{"compound": "Os₂OBr₈", "space_group": "No. 12", "method": "r²SCAN+rVV10 shifted to the HSE06 gap", "static refractive index n(0)": 2.86, "high-frequency dielectric constant ε_∞": 8.20, "n at 589 nm": 2.66, "optical anisotropy Δn in the long-wavelength limit": 0.276, "Δn(589 nm)": 0.196, "photon energy at which the direct absorption coefficient reaches 1 μm⁻¹ [eV]": 1.19}
{"compound": "PtGeSe₄", "space_group": "No. 12", "method": "r²SCAN+rVV10 shifted to the HSE06 gap", "static refractive index n(0)": 3.74, "high-frequency dielectric constant ε_∞": 14.0, "n at 589 nm": 4.50, "optical anisotropy Δn in the long-wavelength limit": 0.249, "Δn(589 nm)": 1.007, "photon energy at which the direct absorption coefficient reaches 1 μm⁻¹ [eV]": 1.43}
{"compound": "β-Pb3(PO4)2", "space_group": "R-3m", "method": "r²SCAN+rVV10 shifted to the HSE06 gap", "static refractive index n(0)": 2.06, "high-frequency dielectric constant ε_∞": 4.24, "n at 589 nm": 2.11, "optical anisotropy Δn in the long-wavelength limit": 0.022, "Δn(589 nm)": 0.028, "Abbe number": 32, "experiment": "Pb3(PO4)2 (C2/c): refractive index = 1.97"}
{"compound": "CoZnMg₆O₈", "space_group": "No. 123", "method": "r²SCAN+U shifted to the HSE06 gap", "static refractive index n(0)": 1.79, "high-frequency dielectric constant ε_∞": 3.21, "n at 589 nm": 1.82, "optical anisotropy Δn in the long-wavelength limit": 0.017, "Δn(589 nm)": 0.021, "Abbe number": 48}
{"compound": "CdV₂O₉P₂", "space_group": "No. 62", "method": "r²SCAN+U shifted to the HSE06 gap", "static refractive index n(0)": 1.85, "high-frequency dielectric constant ε_∞": 3.43, "n at 589 nm": 1.92, "optical anisotropy Δn in the long-wavelength limit": 0.095, "Δn(589 nm)": 0.132, "photon energy at which the direct absorption coefficient reaches 1 μm⁻¹ [eV]": 2.74}
{"compound": "AgRaTeF", "space_group": "No. 129", "method": "r²SCAN+rVV10 shifted to the HSE06 gap", "static refractive index n(0)": 2.44, "high-frequency dielectric constant ε_∞": 5.95, "n at 589 nm": 2.67, "optical anisotropy Δn in the long-wavelength limit": 0.103, "Δn(589 nm)": 0.198, "photon energy at which the direct absorption coefficient reaches 1 μm⁻¹ [eV]": 2.26}
{"compound": "C₁₂H₁₄I₆N₂", "space_group": "No. 2", "method": "r²SCAN+rVV10 shifted to the HSE06 gap", "static refractive index n(0)": 2.27, "high-frequency dielectric constant ε_∞": 5.16, "n at 589 nm": 2.70, "optical anisotropy Δn in the long-wavelength limit": 1.174, "Δn(589 nm)": 1.797, "photon energy at which the direct absorption coefficient reaches 1 μm⁻¹ [eV]": 2.17}
{"compound": "PbSnH2Cl8", "space_group": "C2/m", "method": "r²SCAN+rVV10 shifted to the HSE06 gap", "static refractive index n(0)": 1.85, "high-frequency dielectric constant ε_∞": 3.41, "n at 589 nm": 1.89, "optical anisotropy Δn in the long-wavelength limit": 0.137, "Δn(589 nm)": 0.148, "Abbe number": 27}
{"compound": "BeO", "space_group": "No. 176", "method": "r²SCAN shifted to the HSE06 gap", "static refractive index n(0)": 1.60, "high-frequency dielectric constant ε_∞": 2.55, "n at 589 nm": 1.60, "optical anisotropy Δn in the long-wavelength limit": 0.001, "Δn(589 nm)": 0.001, "Abbe number": 99, "experiment": "BeO (P63mc): electronic permittivity = 3 (optical dielectric constant); BeO (bromellite, P63mc): size of the birefringence = 0.015 (at 589 nm); BeO (hexagonal, P63mc): refractive index = 1.719 (293 K)"}
{"compound": "Na(H2SO4)3(HSO4)", "space_group": "P1", "method": "r²SCAN+rVV10 shifted to the HSE06 gap", "static refractive index n(0)": 1.53, "high-frequency dielectric constant ε_∞": 2.34, "n at 589 nm": 1.54, "optical anisotropy Δn in the long-wavelength limit": 0.063, "Δn(589 nm)": 0.065, "Abbe number": 89}
{"compound": "C16H14N2O10", "space_group": "P-1", "method": "r²SCAN+rVV10 shifted to the HSE06 gap", "static refractive index n(0)": 1.83, "high-frequency dielectric constant ε_∞": 3.34, "n at 589 nm": 1.92, "optical anisotropy Δn in the long-wavelength limit": 0.609, "Δn(589 nm)": 0.785, "photon energy at which the direct absorption coefficient reaches 1 μm⁻¹ [eV]": 3.08}
{"compound": "InBiS₂", "space_group": "No. 160", "method": "r²SCAN+rVV10 shifted to the HSE06 gap", "static refractive index n(0)": 3.79, "high-frequency dielectric constant ε_∞": 14.4, "n at 589 nm": 4.59, "optical anisotropy Δn in the long-wavelength limit": 0.195, "Δn(589 nm)": 0.417, "photon energy at which the direct absorption coefficient reaches 1 μm⁻¹ [eV]": 1.02}
{"compound": "TiNpSrO₆", "space_group": "No. 163", "method": "r²SCAN shifted to the HSE06 gap", "static refractive index n(0)": 2.04, "high-frequency dielectric constant ε_∞": 4.16, "n at 589 nm": 2.10, "optical anisotropy Δn in the long-wavelength limit": 0.220, "Δn(589 nm)": 0.247, "Abbe number": 26}
{"compound": "Cs4InAsCl12", "space_group": "P4/mmm", "method": "r²SCAN+rVV10 shifted to the HSE06 gap", "static refractive index n(0)": 1.84, "high-frequency dielectric constant ε_∞": 3.38, "n at 589 nm": 2.00, "optical anisotropy Δn in the long-wavelength limit": 0.021, "Δn(589 nm)": 0.341, "photon energy at which the direct absorption coefficient reaches 1 μm⁻¹ [eV]": 1.84}
{"compound": "K2LiBS3", "space_group": "C2", "method": "r²SCAN shifted to the HSE06 gap", "static refractive index n(0)": 1.86, "high-frequency dielectric constant ε_∞": 3.47, "n at 589 nm": 1.92, "optical anisotropy Δn in the long-wavelength limit": 0.171, "Δn(589 nm)": 0.198, "Abbe number": 22}
{"compound": "MoY₂SiO₈", "space_group": "No. 82", "method": "r²SCAN shifted to the HSE06 gap", "static refractive index n(0)": 2.07, "high-frequency dielectric constant ε_∞": 4.28, "n at 589 nm": 2.12, "optical anisotropy Δn in the long-wavelength limit": 0.102, "Δn(589 nm)": 0.120, "Abbe number": 25}
{"compound": "Cs2CdF4", "space_group": "I4/mmm", "method": "r²SCAN shifted to the HSE06 gap", "static refractive index n(0)": 1.53, "high-frequency dielectric constant ε_∞": 2.35, "n at 589 nm": 1.54, "optical anisotropy Δn in the long-wavelength limit": 0.004, "Δn(589 nm)": 0.005, "Abbe number": 75}
{"compound": "C₁₂H₁₂O₄", "space_group": "No. 12", "method": "r²SCAN+rVV10 shifted to the HSE06 gap", "static refractive index n(0)": 1.64, "high-frequency dielectric constant ε_∞": 2.69, "n at 589 nm": 1.66, "optical anisotropy Δn in the long-wavelength limit": 0.118, "Δn(589 nm)": 0.126, "Abbe number": 58}
{"compound": "gamma-UO₃", "space_group": "No. 141", "method": "r²SCAN shifted to the HSE06 gap + spin-orbit coupling", "static refractive index n(0)": 2.05, "high-frequency dielectric constant ε_∞": 4.20, "n at 589 nm": 2.12, "optical anisotropy Δn in the long-wavelength limit": 0.000, "Δn(589 nm)": 0.005, "Abbe number": 20}
{"compound": "MnCuSbO₆", "space_group": "No. 102", "method": "r²SCAN+U shifted to the HSE06 gap", "static refractive index n(0)": 2.70, "high-frequency dielectric constant ε_∞": 7.31, "n at 589 nm": 3.40, "optical anisotropy Δn in the long-wavelength limit": 0.082, "Δn(589 nm)": 0.239, "photon energy at which the direct absorption coefficient reaches 1 μm⁻¹ [eV]": 2.15}
{"compound": "Cd₂PbRb₂Se₄", "space_group": "No. 12", "method": "r²SCAN+rVV10 shifted to the HSE06 gap", "static refractive index n(0)": 2.46, "high-frequency dielectric constant ε_∞": 6.06, "n at 589 nm": 2.69, "optical anisotropy Δn in the long-wavelength limit": 0.050, "Δn(589 nm)": 0.055, "photon energy at which the direct absorption coefficient reaches 1 μm⁻¹ [eV]": 2.62}
{"compound": "K₂IF", "space_group": "No. 129", "method": "r²SCAN+rVV10 shifted to the HSE06 gap", "static refractive index n(0)": 1.64, "high-frequency dielectric constant ε_∞": 2.70, "n at 589 nm": 1.67, "optical anisotropy Δn in the long-wavelength limit": 0.014, "Δn(589 nm)": 0.017, "Abbe number": 33}
{"compound": "Au₃TaPo₄", "space_group": "No. 215", "method": "r²SCAN shifted to the HSE06 gap + spin-orbit coupling", "static refractive index n(0)": 3.53, "high-frequency dielectric constant ε_∞": 12.4, "n at 589 nm": 4.14, "photon energy at which the direct absorption coefficient reaches 1 μm⁻¹ [eV]": 1.20, "calculated absorption onset relative to the band gap [eV]": 0.42, "photon energy at which the direct absorption coefficient reaches 10 μm⁻¹ [eV]": 1.55}
{"compound": "C₇H₁₆N₂O₄", "space_group": "No. 4", "method": "r²SCAN+rVV10 shifted to the HSE06 gap", "static refractive index n(0)": 1.56, "high-frequency dielectric constant ε_∞": 2.43, "n at 589 nm": 1.57, "optical anisotropy Δn in the long-wavelength limit": 0.031, "Δn(589 nm)": 0.033, "Abbe number": 66}
{"compound": "C₂H₆ClNO₄S₂", "space_group": "No. 14", "method": "r²SCAN+rVV10 shifted to the HSE06 gap", "static refractive index n(0)": 1.66, "high-frequency dielectric constant ε_∞": 2.74, "n at 589 nm": 1.67, "optical anisotropy Δn in the long-wavelength limit": 0.139, "Δn(589 nm)": 0.148, "Abbe number": 55}
{"compound": "ordered ZnI₀.₅Cl₁.₅", "space_group": "No. 25", "method": "r²SCAN+rVV10 shifted to the HSE06 gap", "static refractive index n(0)": 1.89, "high-frequency dielectric constant ε_∞": 3.56, "n at 589 nm": 1.93, "optical anisotropy Δn in the long-wavelength limit": 0.076, "Δn(589 nm)": 0.090, "Abbe number": 30}
{"compound": "N₂H₈TiF₆", "space_group": "No. 164", "method": "r²SCAN+rVV10 shifted to the HSE06 gap", "static refractive index n(0)": 1.55, "high-frequency dielectric constant ε_∞": 2.39, "n at 589 nm": 1.56, "optical anisotropy Δn in the long-wavelength limit": 0.023, "Δn(589 nm)": 0.024, "Abbe number": 58}
{"compound": "ordered Mg₀.₇₅Cd₀.₂₅Po", "space_group": "No. 215", "method": "r²SCAN+rVV10 shifted to the HSE06 gap", "static refractive index n(0)": 2.65, "high-frequency dielectric constant ε_∞": 7.01, "n at 589 nm": 2.96, "photon energy at which the direct absorption coefficient reaches 1 μm⁻¹ [eV]": 1.46, "calculated absorption onset relative to the band gap [eV]": 0.03, "photon energy at which the direct absorption coefficient reaches 10 μm⁻¹ [eV]": 2.59}
{"compound": "ordered Cs₀.₅Na₀.₅NH₂", "space_group": "No. 154", "method": "r²SCAN shifted to the HSE06 gap", "static refractive index n(0)": 1.62, "high-frequency dielectric constant ε_∞": 2.63, "n at 589 nm": 1.65, "optical anisotropy Δn in the long-wavelength limit": 0.035, "Δn(589 nm)": 0.050, "Abbe number": 25}
{"compound": "C₁₈H₂₈CoF₆O₆", "space_group": "No. 2", "method": "r²SCAN+rVV10 shifted to the HSE06 gap", "static refractive index n(0)": 1.56, "high-frequency dielectric constant ε_∞": 2.44, "n at 589 nm": 1.58, "optical anisotropy Δn in the long-wavelength limit": 0.154, "Δn(589 nm)": 0.174, "Abbe number": 39}
{"compound": "calomel (HgCl)", "method": "r²SCAN+rVV10 shifted to the HSE06 gap", "static refractive index n(0)": 2.23, "high-frequency dielectric constant ε_∞": 4.97, "n at 589 nm": 2.34, "optical anisotropy Δn in the long-wavelength limit": 0.518, "Δn(589 nm)": 0.636, "Abbe number": 14, "experiment": "refractive index = 2.66 (tetragonal, at 589 nm, higher of two listed values), size of the birefringence = 0.65 (calomel, body-centred tetragonal, single crystal, positive sign)"}
{"compound": "Tb₂Na₃SbTe₆", "space_group": "No. 12", "method": "r²SCAN+rVV10 shifted to the HSE06 gap", "static refractive index n(0)": 2.96, "high-frequency dielectric constant ε_∞": 8.78, "n at 589 nm": 3.59, "optical anisotropy Δn in the long-wavelength limit": 0.265, "Δn(589 nm)": 0.595, "photon energy at which the direct absorption coefficient reaches 1 μm⁻¹ [eV]": 2.39}